| Formula | Space group | Theory | Remark | Result |
|---|---|---|---|---|
| Hg2Zn2Se3Te | Pm | DFT-PBEsol | doubtful: two programs disagree under PBEsol | unit cell volume 214.7 Å³; number of formula units Z 1 |
| Cd2Hg3STe4 | R3m, #160 | DFT-PBEsol | - | unit cell volume (hexagonal axes) 971.1 Å³; number of formula units Z 3 |